Computed values

Task: estimate the phonons alone in PBEsol, with the spins held in order, at 300 K result for monoclinic AlGa₂Fe₆ [C2/m].
Answer: phonon-limited mean free path of electrons at 300 K 11.5 nm and phonon-limited resistivity at 300 K 15.30 μΩ cm

Task: estimate the phonons alone in PBEsol, with the spins held in order, at 300 K result for MnFeNi6 [I4/mmm].
Answer: phonon-limited mean free path of electrons at 300 K 42.6 nm and phonon-limited resistivity at 300 K 3.63 μΩ cm